When an oxygen substitutional on nitrogen (site 2 of 4) in CN4NbW4 (P3m1, No. 156) (sublattice concentration 1/16) is calculated with optPBE-vdW, the electronic density of states near the Fermi level (within about 0.4 eV) is 0.324 states/eV per atom.

When Ru5YZr4 (P4/mmm, No. 123) is calculated with r²SCAN, the Y 4d projected DOS at the Fermi level (states/eV per Y atom) is 0.22, the Zr 4d projected DOS at the Fermi level (states/eV per Zr atom) is 0.18 and the Ru 4d projected DOS at the Fermi level (states/eV per Ru atom) is 0.20.

When S2Se2WZr (P3m1, No. 156) is calculated with r2SCAN+rVV10 (remark: without LO-TO splitting), the ω_max(Γ) is 390 1/cm.

We ran r²SCAN on BiC2GaY4 (P-6m2, No. 187) and found that its average QTAIM atomic volume of Y is 15.8 Å³, its average QTAIM atomic volume of Ga is 34.6 Å³, its average QTAIM atomic volume of C is 20.6 Å³ and its average QTAIM atomic volume of Bi is 38.3 Å³.

We ran r²SCAN on GaNZr3 (Cmcm, No. 63) and found that its EFG tensor eigenvalue Vzz for Ga is 7.40 ×10²¹ V/m², its EFG asymmetry parameter η at the Ga site is 0.59, its size of the Ga NMR quadrupolar coupling CQ is 30.6 MHz, its maximum gallium nuclear quadrupole resonance (NQR) frequency is 16.2 MHz, its EFG tensor eigenvalue Vzz for N is 0.50 ×10²¹ V/m² and its EFG asymmetry parameter η at the N site is 0.76.

When Al4Co3Ru (P4/mmm, No. 123) is calculated with r²SCAN, the reflectance at 450 nm is 41 %, the reflectance at 550 nm is 50 %, the reflectance at 633 nm is 52 % and the reflectance at 650 nm is 51 %.

When the Mo(110)/ML ZrS3 junction is calculated with r2SCAN+rVV10 (remark: the sheet didn't stay whole), the unrelaxed W_sep is 5.54 J/m2, the height of the monolayer above the substrate surface is 1.86 Å, the work function Φ of the contact is 4.68 eV and the shift of the vacuum level caused by the 2D overlayer is 0.00789 eV.

When K2N6NiO12Sr (Fm-3, No. 202) is calculated with r2SCAN+U, the calculated band gap is 2.27 eV.

We ran r²SCAN on W3MoO12 (I4mm) (+2% biaxial strain in the (110) plane) and found that its ΔE vs. the undeformed cell is 7.002 meV atom⁻¹ and its average in-plane stress (tensile positive) is 4.150 GPa.

We ran r²SCAN on C2CdK2O6 (R-3m, No. 166) and found that its compression modulus is 60 GPa.

We ran r²SCAN on AuBaGeSn2 (I4mm, No. 107) and found that its volume-normalized absorption cross section of a small nanosphere in water (400–700 nm) is 13 μm²/μm³ and its volume-normalized absorption cross section of a small nanosphere in water (700–1350 nm) is 4.1 μm²/μm³.

When CaPtSn (P-62m, No. 189) is calculated with HSE, the calculated band gap is 0.00 eV.

When the (010) surface plane of Cu2V2O7 (copper divanadate) (Fdd2, No. 43) (O-terminated, with CuO beneath, from the bulk band edges) is calculated with r²SCAN, the surface electron affinity is 5.60 eV.

When brownmillerite In2O5Sr2 (Ima2, No. 46) is calculated with r²SCAN, the min. optical phonon freq. at Γ (imag. as negative) is 76.03 1/cm, the average high-frequency dielectric constant is 3.860 and the polarization-averaged long-wavelength refractive index is 1.965.

We ran r²SCAN on the (01-12) surface plane of KIrF6 (potassium hexafluoroiridate(V)) (R-3, No. 148) (F-terminated, with F beneath, from the bulk band edges) and found that its surface electron affinity is 6.80 eV.

We ran r2SCAN+rVV10 on C26H22MnN12 (P-1, No. 2) and found that its C24 is -1.4 GPa, its C25 is 3.0 GPa, its C26 is -1.3 GPa, its C34 is 2.9 GPa, its C35 is -4.4 GPa and its C36 is 1.7 GPa.